Calculations on an alpha-tungsten disilicide(001) slab with r2SCAN (remark: on (001), C next to W, O to Si) yield a barrier to splitting gaseous CO2 in r2SCAN of 0.479 eV, a barrier to splitting adsorbed CO2 in r2SCAN of 1.47 eV and a transition-state energy for splitting CO2 in r2SCAN of 0.48 eV.